According to PBEsol, Zr2Ni [I4/mcm, no. 140] has a basal-plane resistivity due to electron-phonon scattering at 300 K of 62.99 μΩ-cm, a ρc (phonon-limited, 300 K) of 72.26 μΩ-cm, a dimensionless electron–phonon coupling λel-ph of 0.727 and an electron MFP at 300 K of 2.306 nm.
According to PBEsol, L12 ScAl3 [Pm-3m] has a mass density of 3.103 g cm⁻³, a mean distance to the closest neighbouring atom of 2.877 Å, an a-axis length of 4.069 Å and an average Al-site bond length (12 nearest neighbors) of 2.877 Å. Experimentally, it has a density of 3.032 g/cm³ (X-ray density) and a = 4.106 Å (L12).
At the r2SCAN level, YPtIn [Pnma] (no spin) shows a mass density of 10.13 g cm⁻³, an energy of cohesion of 5.17 eV per atom and a N(EF) of 0.49 per eV per atom.
According to r2SCAN, Lu3Mg2Sb3O14 [R-3m, no. 166] has a mass density of 7.41 g cm⁻³, an energy relative to the most stable decomposition products of 7 meV atom⁻¹ and an energy of cohesion of 5.57 eV per atom.